Compound	Symmetry	System	Method	Result
NbCuSn	Pnma	(010) surface, 7.8 Å film	r2SCAN+SOC	density of states within about 0.2 eV of the Fermi level 0.508 states/eV per atom
FeAs (iron monoarsenide)	-	film with its surfaces parallel to the (001) planes, about 9 Å thick, with P for the outermost As	HSE	density of states within about 0.2 eV of the Fermi level 0.289 states/eV per atom; spin polarisation near the Fermi level 0.34 %; largest spin moment on one atom 2.755 μB
TaVS2Se2	R3m	-	rMS-RPBEl	density of states within about 0.2 eV of the Fermi level 0.482 states/eV per atom; spin polarisation near the Fermi level 1.25 %; largest spin moment on one atom 1.055 μB
1T-niobium(IV) selenide	-	-	r2SCAN+D3(BJ)	density of states within about 0.2 eV of the Fermi level 0.590 states/eV per atom; mean Fermi velocity 4.622 10⁵ m/s
LuNi2Si2	I4/mmm	+2% uniaxial strain along [100]	DFT-LDA	density of states within about 0.2 eV of the Fermi level 0.581 states/eV per atom
ZrCr3Al2C2	P3m1	-	SCAN	density of states within about 0.2 eV of the Fermi level 0.581 states/eV per atom
Mo2ReSSe5	Cm	-2.4% biaxial strain in the (001) plane	optB86b-vdW	density of states within about 0.2 eV of the Fermi level 0.420 states/eV per atom
ordered ZrSSe0.5Te0.5	P3m1	on the lattice of Pt2S2SeTe	rVV10	density of states within about 0.2 eV of the Fermi level 0.227 states/eV per atom
SrScPt2Ga2	P-3m1	-	HSE	density of states within about 0.2 eV of the Fermi level 0.518 states/eV per atom
Fe7Sn	I4/mmm	-	GGA-PBEsol	density of states within about 0.2 eV of the Fermi level 0.860 states/eV per atom; spin polarisation near the Fermi level -9.51 %; largest spin moment on one atom 2.443 μB
Al3Te4	C2/m	on the lattice of Sc3Te4	rMS-RPBEl	density of states within about 0.2 eV of the Fermi level 0.213 states/eV per atom
BaAuGe	-	film with its surfaces parallel to the (11-20) planes, about 9 Å thick (on the ordered crystal's own axes), with Sr for the outermost Ba	GGA-PBEsol	density of states within about 0.2 eV of the Fermi level 0.943 states/eV per atom
CrV2MoN4	P-3m1	-	TPSS	density of states within about 0.2 eV of the Fermi level 0.369 states/eV per atom
LuFeC2	P4/nmm	-	GGA-PBEsol	density of states within about 0.2 eV of the Fermi level 0.476 states/eV per atom; spin polarisation near the Fermi level -39.29 %; shear modulus (Hill average) 102.2 GPa; Young's modulus (Hill average) 263.3 GPa; elastic constant C11 333.8 GPa; elastic constant C12 153.7 GPa
Mo2RuNi	P4/mmm	-	DFT-LDA	density of states within about 0.2 eV of the Fermi level 0.647 states/eV per atom; mean Fermi velocity 4.995 10⁵ m/s
SrPdAg4	P-6m2	-3% biaxial strain in the (10-10) plane	GGA-PBEsol	density of states within about 0.2 eV of the Fermi level 0.279 states/eV per atom; energy relative to the unstrained cell 18.84 meV/atom; mean in-plane stress, positive in tension -4.960 GPa